Simulation summary

Formula & Space group & Theory & Result \\
\hline
cubic TiRhAs & F-43m & r2SCAN & pressure derivative of the band gap 2.1 meV/GPa; computed derivative of the band gap with respect to ln V -0.36 eV; computed volume deformation potential of the minimum direct band gap -5.93 eV; bulk modulus (K) 171 GPa \\
YAgMo2O8 & C2/m & r2SCAN & pressure derivative of the band gap 5.1 meV/GPa; computed derivative of the band gap with respect to ln V -0.56 eV; computed volume deformation potential of the minimum direct band gap -0.56 eV; bulk modulus (K) 109 GPa \\
triclinic SrLaMnTiO6 & P1 & r2SCAN+U & pressure derivative of the band gap -23.3 meV/GPa; computed derivative of the band gap with respect to ln V 3.78 eV; computed volume deformation potential of the minimum direct band gap 3.65 eV; fractional change in magnetic moment per fractional change in volume 0.27; bulk modulus (K) 162 GPa \\
monoclinic Tl2Ge2S5 & C2/c & r2SCAN+rVV10 & pressure derivative of the band gap -123 meV/GPa; computed derivative of the band gap with respect to ln V 2.69 eV; bulk modulus (K) 21.9 GPa \\
monoclinic C7H7CuNO6 & C2/c & r2SCAN+rVV10 & pressure derivative of the band gap 43.3 meV/GPa; computed derivative of the band gap with respect to ln V -1.10 eV; computed volume deformation potential of the minimum direct band gap -1.10 eV; fractional change in magnetic moment per fractional change in volume 0.03; bulk modulus (K) 25.5 GPa \\
orthorhombic Sr3SiP4 & Pnma & r2SCAN & pressure derivative of the band gap 13.2 meV/GPa; computed derivative of the band gap with respect to ln V -0.63 eV; bulk modulus (K) 47.6 GPa \\
tetragonal Ag2Cu2TiS4 & I-42m & r2SCAN & pressure derivative of the band gap 2.4 meV/GPa; computed derivative of the band gap with respect to ln V -0.16 eV; computed volume deformation potential of the minimum direct band gap -0.96 eV; bulk modulus (K) 64.4 GPa \\
monoclinic InTeI & P2_1/c & r2SCAN+rVV10 & pressure derivative of the band gap -109 meV/GPa; computed derivative of the band gap with respect to ln V 1.44 eV; computed volume deformation potential of the minimum direct band gap 1.44 eV; bulk modulus (K) 13.2 GPa \\
NH4NaLi2(SO4)2 & C2 & r2SCAN & pressure derivative of the band gap 143 meV/GPa; computed derivative of the band gap with respect to ln V -5.02 eV; computed volume deformation potential of the minimum direct band gap -4.61 eV; bulk modulus (K) 35.0 GPa \\
trigonal AgBiCoF6 & P-31c & r2SCAN+U & pressure derivative of the band gap -68.7 meV/GPa; computed derivative of the band gap with respect to ln V 2.26 eV; computed volume deformation potential of the minimum direct band gap 2.73 eV; fractional change in magnetic moment per fractional change in volume 0.01; bulk modulus (K) 32.9 GPa \\
RhTiF6 & P-1 & r2SCAN+U & pressure derivative of the band gap -35.1 meV/GPa; computed derivative of the band gap with respect to ln V 0.77 eV; computed volume deformation potential of the minimum direct band gap 0.80 eV; fractional change in magnetic moment per fractional change in volume 0.12; bulk modulus (K) 22.0 GPa \\
tetragonal Y2Cu2O2TeSe & P4mm & r2SCAN & pressure derivative of the band gap 48.7 meV/GPa; computed derivative of the band gap with respect to ln V -4.13 eV; computed volume deformation potential of the minimum direct band gap -4.13 eV; bulk modulus (K) 84.7 GPa \\